Ca(VO)2(PO4)2 (space group Fdd2); r2SCAN+U and HSE06; 11 component of the elastic stiffness tensor in Voigt notation: 163 GPa; 12 component of the elastic stiffness tensor in Voigt notation: 69.0 GPa; 13 component of the elastic stiffness tensor in Voigt notation: 98.6 GPa; 22 component of the elastic stiffness tensor in Voigt notation: 223 GPa; 23 component of the elastic stiffness tensor in Voigt notation: 80.6 GPa; 33 component of the elastic stiffness tensor in Voigt notation: 259 GPa